{"compound": "cubic LaYRh4", "space_group": "F-43m", "method": "r2SCAN", "La-5d N(EF) per eV per La atom": 0.38, "La-4f N(EF) per eV per La atom": 0.031, "Y-4d N(EF) per eV per Y atom": 0.18, "Rh-4d N(EF) per eV per Rh atom": 0.46}
{"compound": "Mg3P2", "space_group": "Ia-3", "system": "P vacancy, site 8a at 0 0 0", "method": "DD-RSH-CAM", "(+3/+2) charge transition level above the VBM [eV]": 0.72, "(+3/+2) charge transition level below the CBM [eV]": 1.85, "(+2/+1) charge transition level above the VBM [eV]": 0.88, "(+2/+1) charge transition level below the CBM [eV]": 1.70, "(+1/0) charge transition level above the VBM [eV]": 2.31, "(+1/0) charge transition level below the CBM [eV]": 0.26}
{"compound": "monoclinic Na2PuSnTe4", "space_group": "P2/m", "method": "r2SCAN+rVV10", "closest Sn–Te contact distance [angstrom]": 3.08, "closest Pu–Te contact distance [angstrom]": 3.12, "closest Na–Te contact distance [angstrom]": 3.20}
{"compound": "hexagonal YTaB4", "space_group": "P6/mmm", "method": "r2SCAN", "formation enthalpy [eV atom⁻¹]": -0.79}
{"compound": "triclinic Cu5Au4Ga", "space_group": "P-1", "method": "r2SCAN", "Cu-3d N(EF) per eV per Cu atom": 0.10, "Au-5d N(EF) per eV per Au atom": 0.096, "Ga-4s N(EF) per eV per Ga atom": 0.10, "Ga-4p N(EF) per eV per Ga atom": 0.49}
{"compound": "monoclinic Ti3O3N2", "space_group": "Cm", "method": "r2SCAN", "highest longitudinal piezoelectric constant e [C/m²]": 1.25, "maximum longitudinal piezoelectric strain coefficient [pC/N]": 3.6, "maximum shear piezoelectric coefficient d [pC/N]": 4.4, "magnitude of the piezoelectric charge constant under hydrostatic pressure [pC/N]": 3.6, "longitudinal g_max [mV m/N]": 7.7, "largest squared electromechanical coupling coefficient for thickness vibration [%]": 0.9}
{"compound": "trigonal TiNbMo2N4", "space_group": "P-3m1", "method": "MACE-MPA-0 (machine-learned potential)", "GH [GPa]": 124.2, "E_VRH [GPa]": 330.6, "C11 [GPa]": 551.1, "C12 [GPa]": 243.5, "C13 [GPa]": 220.3, "C33 [GPa]": 468.3}
{"compound": "tetragonal KLiSe", "space_group": "P4/nmm", "system": "at 3 GPa", "method": "PBE0@PBE", "theoretical band gap [eV]": 4.75}
{"compound": "trigonal Hf3VMn8", "space_group": "P3m1", "method": "r2SCAN", "volumetric mass density [g/cm3]": 9.20, "ΔE vs. competing phases [meV per atom]": 49, "cohesive energy of the solid [eV atom⁻¹]": 4.27, "D(EF) [per eV per atom]": 0.47}
{"compound": "orthorhombic TiGe", "space_group": "Cmcm", "method": "r2SCAN", "Vzz(Ti) [×10²¹ V/m²]": -1.17, "Ti quadrupolar asymmetry parameter ηQ": 0.42, "absolute value of the nuclear quadrupole coupling constant of titanium [MHz]": 6.97, "highest nuclear quadrupole resonance frequency of titanium [MHz]": 1.47, "Vzz(Ge) [×10²¹ V/m²]": -5.68, "Ge quadrupolar asymmetry parameter ηQ": 0.70}
{"compound": "triclinic RbLi2MnCl6", "space_group": "P1", "method": "r2SCAN+U+rVV10", "formation enthalpy [eV atom⁻¹]": -1.75}
{"compound": "Na2CaNpBr8", "space_group": "P2/m", "method": "HSE06", "theoretical direct band gap [eV]": 2.35}
{"compound": "triclinic C22H8F8", "space_group": "P-1", "system": "O_F defect, site 2i at 0.24 0.8 0.23", "method": "r2SCAN+rVV10 with HSE06 band edges", "unpaired-spin count for q = 0": 1, "unpaired-spin count for q = -1": 0.00}
{"compound": "monoclinic Sc6PS5", "space_group": "C2/m", "system": "(10-1)-oriented surface, outermost layer Sc6PS5, subsurface Sc6PS5", "method": "r2SCAN", "out-of-plane displacement of outer sulfur atoms (positive away from the slab centre) [angstrom]": 0.11, "out-of-plane displacement of outer phosphorus atoms (positive away from the slab centre) [angstrom]": 0.17}
{"compound": "tetragonal CoAlCu", "space_group": "I4mm", "method": "HSE06", "lowest zone-centre optic mode frequency (negative when imaginary) [cm⁻¹]": 200.2}
{"compound": "trigonal CuInP2Se6", "space_group": "P-31c", "system": "electron carriers", "method": "r2SCAN with spin–orbit coupling", "remark": "The undoped crystal's own electrons and holes change the coefficient by 10 μV/K or more up to 10¹⁸ per cm³ at 600 K and up to 10¹⁹ at 900 K, and the second set's often at heavier doping and lower temperature too. Those values hang on the gap, and on giving electrons and holes the same relaxation time. r2SCAN usually makes a gap too narrow", "Seebeck coefficient at 900 K and a carrier concentration of 1e+18 cm⁻³ [μV K⁻¹]": -294, "Seebeck coefficient at 900 K and a carrier concentration of 1e+19 cm⁻³ [μV K⁻¹]": -266, "Seebeck coefficient at 900 K and a carrier concentration of 1e+20 cm⁻³ [μV K⁻¹]": -154}
{"compound": "rhombohedral ordered LiZr0.5Ti0.5PtGa", "space_group": "R3m", "method": "r2SCAN", "bulk modulus B0 [GPa]": 144}
{"compound": "tetragonal Ti5WRh4", "space_group": "P4/mmm", "method": "r2SCAN", "R at λ = 450 nm [%]": 46, "R at λ = 550 nm [%]": 50, "R at λ = 633 nm [%]": 53, "R at λ = 650 nm [%]": 54}
{"compound": "trigonal SnGe2Se3", "space_group": "P3m1", "method": "HSE06", "ε_inf": 24.0, "index of refraction": 4.90, "refractive index anisotropy (Δn)": 0.163, "below-gap reflectance": 0.437, "electronic part of the polarisability (αel) [Å³ per formula unit]": 30.8}
{"compound": "tetragonal Sc5Sb4Te", "space_group": "I4/m", "system": "(100)-oriented surface, outermost layer ScSb, subsurface ScSb and ScTe", "method": "r2SCAN+rVV10", "E_vac − EF [eV]": 4.01}
{"compound": "tetragonal BaAg2SiSe4", "space_group": "I-42m", "system": "electron carriers", "method": "HSE06 with spin–orbit coupling", "Seebeck coefficient at 300 K and a carrier concentration of 1e+18 cm⁻³ [μV K⁻¹]": -282, "Seebeck coefficient at 300 K and a carrier concentration of 1e+19 cm⁻³ [μV K⁻¹]": -112, "Seebeck coefficient at 300 K and a carrier concentration of 1e+20 cm⁻³ [μV K⁻¹]": -30}
{"compound": "monoclinic C3H5CuN4S", "space_group": "P2_1/c", "method": "r2SCAN+rVV10", "per-atom electron population of the occupied Cu(3d) states": 9.7, "VBM-referenced center of mass of the occupied Cu 3d partial DOS [eV]": -1.04, "per-atom electron population of the occupied C(2p) states": 2.7, "VBM-referenced center of mass of the occupied C 2p partial DOS [eV]": -5.88, "per-atom electron population of the occupied N(2p) states": 3.0, "VBM-referenced center of mass of the occupied N 2p partial DOS [eV]": -5.33}
{"compound": "orthorhombic LaSn", "space_group": "Cmcm", "method": "r2SCAN", "abs. cross section per particle volume (small sphere in water, 400–700 nm) [μm²/μm³]": 14, "abs. cross section per particle volume (small sphere in water, 700–1350 nm) [μm²/μm³]": 5.8}
{"compound": "triclinic Sr13Pd2", "space_group": "P-1", "method": "r2SCAN", "energy above the hull (EAH) [meV per atom]": 0.0, "cohesive energy of the solid [eV atom⁻¹]": 2.31, "volumetric mass density [g/cm3]": 3.00}
{"compound": "triclinic C14H14CuN8O12", "space_group": "P-1", "method": "r2SCAN+rVV10", "net magnetic moment μ [μB/atom]": 0.02}
{"compound": "trigonal CdZn2BiSb", "space_group": "P-3m1", "system": "-1.5% biaxial strain in the (0001) plane, other dimensions held", "method": "PBEsol", "theoretical band gap [eV]": 0.00}
{"compound": "triclinic ordered Ba0.5Sr0.5O2", "space_group": "P-1", "method": "r2SCAN", "volumetric mass density [g/cm3]": 5.09, "cohesive energy of the solid [eV atom⁻¹]": 4.60}
{"compound": "trigonal ordered Pt2AgSe1.5S1.5", "space_group": "P3m1", "method": "LAK", "remark": "doubtful: it includes the strain energy of another functional's geometry", "formation enthalpy [eV atom⁻¹]": -0.44}
{"compound": "Ta6C3N", "space_group": "R3", "system": "(01-12) surface, ending in 2 Ta over CN", "method": "r2SCAN", "E_vac − EF [eV]": 3.62}
{"compound": "triclinic C18H12N6NiS4", "space_group": "P-1", "method": "HSE06", "theoretical band gap [eV]": 2.09}
{"compound": "tetragonal Ra2CuScO4", "space_group": "P4/mmm", "method": "r2SCAN", "energy above the hull (EAH) [meV per atom]": 0.0, "cohesive energy of the solid [eV atom⁻¹]": 5.48, "volumetric mass density [g/cm3]": 7.36, "ΔHf (incl. SOC) [eV atom⁻¹]": -2.708}
{"compound": "Ta0.75Mn0.25B2", "space_group": "P6/mmm", "system": "disordered solid solution", "method": "r2SCAN", "average Ta–B bond length [angstrom]": 2.43, "average Mn–B bond length [angstrom]": 2.41}